First-principles data

InSb0.3125As0.6875/Ga0.4375Al0.5625Sb on InSb0.3125As0.6875(001); HSE06 + SOC; ΔE<sub>c</sub> (Ga0.4375Al0.5625Sb relative to InSb0.3125As0.6875): 1.207 eV; calculated band gap of Ga0.4375Al0.5625Sb: 1.117 eV
RbCsSe [P4/nmm]; HSE06 hybrid DFT; crystallographic density D<sub>x</sub>: 3.716 g/cm³; average nearest-neighbor distance: 3.390 Å; unit-cell edge length a: 5.436 Å; cell parameter along the c axis: 8.993 Å; ⟨d<sub>NN</sub>⟩ (Cs site, 4-fold coordination): 3.541 Å
Y<sub>2</sub>SnTe [R-3m, No. 166]; r2SCAN+rVV10; absorptive part ε<sub>2</sub> of the interband dielectric function averaged from 800 to 2500 nm: 14
PbFCl-type barium bromide fluoride, evaluated at temperature T = 600 K; r2SCAN+rVV10; median mean free path of heat-carrying phonons: 6.2 nm; median speed of heat-carrying phonons: 1.8 km s⁻¹; τ<sub>median</sub> of heat-conducting phonons: 3.6 ps
FeCo4Al [C2/m]; r2SCAN meta-GGA; smallest cobalt–cobalt separation d<sub>min</sub>: 2.39 Å; nearest-neighbour bond length d(Fe–Co): 2.45 Å; nearest-neighbour bond length d(Co–Al): 2.49 Å
ScHfZn<sub>2</sub> (110) surface [Fm-3m, No. 225], 9.3 Å thick film; HISS; DOS within ~0.2 eV of E<sub>F</sub>: 0.577 states/eV per atom
RbAuTe [Pmma, No. 51]; r2SCAN+rVV10; mean Rb Bader volume: 29.0 Å3; mean Au Bader volume: 31.4 Å3; mean Te Bader volume: 45.8 Å3
SrMgPt<sub>2</sub>In [I-4m2, No. 119]; r2SCAN meta-GGA; intraband plasma frequency: 5.25 eV; root mean square (RMS) electron velocity on the Fermi surface: 7.76 ×10⁵ m/s; ρ<sub>0λ</sub> product: 14.5 ×10⁻¹⁶ Ω m²; minimum plasma frequency: 4.91 eV; largest intraband plasma frequency: 5.88 eV; figure of merit ρλ along the optimal transport axis: 12.9 ×10⁻¹⁶ Ω m²
MgRh<sub>2</sub>Sn [Fm-3m, No. 225]; r2SCAN meta-GGA; mean Mg Bader volume: 5.1 Å3; mean Rh Bader volume: 20.2 Å3; mean Sn Bader volume: 16.6 Å3
In<sub>2</sub>SnS<sub>5</sub> [P1, No. 1]; HSE06 hybrid DFT; unit-cell edge length a: 6.389 Å; b lattice parameter: 6.548 Å; cell parameter along the c axis: 6.865 Å
Hf<sub>4</sub>CN<sub>3</sub> [P4/mmm, No. 123], neutral N-on-C antisite (N<sub>C</sub>), 32-atom cell, μ<sub>i</sub> = μ<sub>i</sub>(pure element); r2SCAN meta-GGA; formation energy E<sub>f</sub>: -1.3 eV
Ge<sub>3</sub>SeS<sub>2</sub> (10-2) surface [P2<sub>1</sub>/m, No. 11], top layer Ge, then GeS; r2SCAN+rVV10; E<sub>surf</sub>: 0.3 J m⁻²
AgMg<sub>2</sub>InTe<sub>4</sub> [I-42m, No. 121], temperature: 300, mass of: Mg, mass: 200.6; Boltzmann equation in r2SCAN, with Mg's mass set to 200.6; Tr(κ<sub>ph</sub>)/3 at T = 300 K from the phonon Boltzmann equation at the r2SCAN level, with one atomic species assigned a different mass: 3.21 W/m·K; largest principal value of the r2SCAN BTE lattice thermal conductivity tensor at 300 K with the mass of one element artificially altered: 3.27 W/m·K; r2SCAN BTE phonon thermal conductivity κ<sub>ph</sub> in the direction of poorest heat conduction at 300 K, with one element assigned a different mass: 3.17 W/m·K; κ<sub>lat</sub> anisotropy ratio (max/min) at 300 K from the r2SCAN phonon BTE with mass substitution on a single element: 1.03; isotopically pure average lattice thermal conductivity at 300 K (r2SCAN, BTE, one element's mass changed): 3.24 W/m·K; mean relative phonon linewidth at 300 K (BTE, r2SCAN, one element's mass changed): 3.40 %
Ra<sub>2</sub>MnZn<sub>2</sub>As<sub>2</sub>O<sub>2</sub> [I4/mmm, No. 139]; r2SCAN meta-GGA; N(E<sub>F</sub>) with SOC: 0.05 per eV per atom
Sc5Al2Bi2 [Cmce]; r2SCAN meta-GGA; absorptive part ε<sub>2</sub> of the interband dielectric function averaged from 800 to 2500 nm: 31
Nb<sub>2</sub>InC (niobium indium carbide) [R3m, No. 160]; r2SCAN meta-GGA; nearest-neighbour bond length d(Nb–C): 2.19 Å; nearest-neighbour bond length d(Nb–In): 3.03 Å